Computed values

CaEu$_2$Cu$_2$O$_6$ (space group C2/c) by r2SCAN+U => density of states at the Fermi energy 0.18 per eV per atom
Sr$_2$CaCu$_2$ (space group P4/mbm) by r2SCAN => density of states at the Fermi energy 0.62 per eV per atom
La$_2$AuZn$_4$Si$_3$ (space group P-4m2) by r2SCAN => density of states at the Fermi energy 0.22 per eV per atom
Pd$_3$Pt$_2$Au$_3$ (space group Immm) by r2SCAN => density of states at the Fermi energy 1.01 per eV per atom
YFe$_5$P$_3$ (space group Pnma) by r2SCAN => density of states at the Fermi energy 0.46 per eV per atom
CoIrAl$_2$ (space group Fm-3m) by r2SCAN => density of states at the Fermi energy 0.23 per eV per atom
InSb$_2$Te$_4$ (space group Cmcm) by r2SCAN+rVV10 => density of states at the Fermi energy 0.38 per eV per atom
La5IrS4 (space group I4/m) by r2SCAN+rVV10 => density of states at the Fermi energy 0.88 per eV per atom
Y2Pd14B5 (space group I41/amd) by r2SCAN => density of states at the Fermi energy 0.33 per eV per atom
BaPd$_2$SnSb (space group P4/nmm) by r2SCAN => density of states at the Fermi energy 0.51 per eV per atom
VCr$_2$ (space group Cmcm) by r2SCAN => density of states at the Fermi energy 0.68 per eV per atom
Pd14InTe (space group P4/mmm) by r2SCAN => density of states at the Fermi energy 0.86 per eV per atom
Ti$_4$RhIr$_3$ (space group I4/mmm) by r2SCAN => density of states at the Fermi energy 0.98 per eV per atom
NbWMo$_6$ (space group P4/mmm) by r2SCAN => density of states at the Fermi energy 0.41 per eV per atom
Hf$_2$SnN MAX phase (space group P6$_3$/mmc) by r2SCAN => density of states at the Fermi energy 0.37 per eV per atom
Fe$_3$Co$_2$Ir$_3$ (space group Pmmm) by r2SCAN => density of states at the Fermi energy 0.59 per eV per atom
Pd$_4$Zn (space group Fdd2) by r2SCAN => density of states at the Fermi energy 1.03 per eV per atom
Ag7Au3Zn (space group P3m1) by r2SCAN => density of states at the Fermi energy 0.21 per eV per atom
YScMg (space group Cmcm) by r2SCAN => density of states at the Fermi energy 0.81 per eV per atom
LaPd$_5$Ge$_2$ (space group Immm) by r2SCAN => density of states at the Fermi energy 0.39 per eV per atom
Rh3Ir3Pt (space group R-3) by r2SCAN => density of states at the Fermi energy 1.08 per eV per atom
ordered TiGe$_{0.25}$Si$_{1.75}$ (space group I2$_1$2$_1$2$_1$) by r2SCAN => density of states at the Fermi energy 0.36 per eV per atom
Sr$_2$Ca$_2$CoFe$_3$O$_{12}$ (space group Pm) by r2SCAN+U => density of states at the Fermi energy 0.13 per eV per atom
CaMgPtSn (space group Amm2) by r2SCAN => density of states at the Fermi energy 0.35 per eV per atom